Calculations on Hf<sub>2</sub>VGe<sub>2</sub> [P4/mbm, tetragonal] with PBEsol yield a compression modulus of 158 GPa. With r2SCAN+U, we obtain for Bi2Co2O7 [Fd-3m] a real part of the dielectric function at 633 nm of 1.1 and a dielectric loss factor ε″ at 633 nm wavelength of 8.9. Calculations on 1L-HfS<sub>2</sub>/1L-MoS<sub>2</sub> with r2SCAN+rVV10 yield an interface binding energy of 15.7 meV Å⁻², an interlayer distance of 3.37 Å and an interfacial dipole step ΔV of 0.00933 eV. With HSE06, we obtain for Sn<sub>6</sub>SiO<sub>8</sub> [P6<sub>3</sub>mc, hexagonal] an optical dielectric constant of 4.92, a refr. index of 2.22, a birefringence of 0.030, an optical reflectivity at photon energies below E<sub>g</sub> of 0.143 and an α<sub>e</sub> of 37.2 Å³ per formula unit.